r²SCAN gives YNiP2 [I-4m2, no. 119] a phonon-limited in-plane resistivity ρab at 300 K of 21.72 μΩ·cm, a phonon resistivity ρph parallel to c at T = 300 K of 19.52 μΩ·cm, an electron-phonon coupling strength λ of 0.413 and an electron mean free path (EMFP) at 300 K of 8.184 nm.